Simulation summary

## KY3F10 (Fm-3m), F vacancy, site 48h at 0 0.17 0.17
r2SCAN with HSE06 band edges results
remark: further charges may be stable
zero phonon line (hole capture at charge 0): 7.33 eV
relaxation energy (hole capture at charge 0): 1.87 eV
mean phonon energy (hole capture at charge 0): 38 meV
lower bound on the Huang Rhys factor (hole capture at charge 0): 48.7
classical barrier to nonradiative capture (hole capture at charge 0): 4.00 eV
emission peak if radiative (hole capture at charge 0): 5.47 eV

## CoMn3 (P4/mmm)
r2SCAN with spin–orbit coupling results
orbital moments (spins along c, Co): 0.048 μB
orbital moments (spins along a, Co): 0.049 μB

## Au5Ag6Sb (C2/m), 121Sb Mössbauer spectrum
DFT-r2SCAN results
isomer shift against InSb (Sb): -2.56 mm/s
quadrupole coupling (Sb): 6.94 mm/s
field gradient Vzz (Sb): -15.8 ×10²¹ V/m²
field gradient's asymmetry (Sb): 0.04

## FeBaF4 (Cmc2_1)
DFT-r2SCAN results
shear modulus: 23 GPa
Young's modulus: 62 GPa

## ZnCdSeS (P3m1), hole transport
r2SCAN with spin–orbit coupling results
remark: The undoped crystal's own electrons and holes change the coefficient by 10 μV/K or more up to 10¹⁸ per cm³ at 900 K, and the second set's often at heavier doping and lower temperature too. Those values hang on the gap, and on giving electrons and holes the same relaxation time. r2SCAN usually makes a gap too narrow. HSE06 gives these bands a gap of 1.53 eV
Seebeck coefficient at 300 K (doping 1e+18 per cm³): 443 μV/K
Seebeck coefficient at 300 K (doping 1e+19 per cm³): 253 μV/K
Seebeck coefficient at 300 K (doping 1e+20 per cm³): 111 μV/K
Seebeck coefficient at 300 K (doping 1e+21 per cm³): 49 μV/K

## VPaScO6 (C2)
DFT-r2SCAN results
nearest neighbours (V–O): 1.85 Å
nearest neighbours (Sc–O): 2.07 Å
nearest neighbours (Pa–O): 2.15 Å

## In4Se3S (Cm)
r2SCAN+D3(BJ) results
lowest optical phonon at the zone centre (negative if imaginary): 41.95 cm⁻¹

## In0.8125Ga0.1875As0.5P0.5/In0.4375Al0.1875Ga0.375As heterostructure (substrate: InP(001))
HSE06 with spin–orbit coupling results
electron barrier from the first layer into the second: 0.0784 eV
hole barrier from the first layer into the second: -0.0986 eV
computed first layer's gap: 0.938 eV
computed second layer's gap: 0.918 eV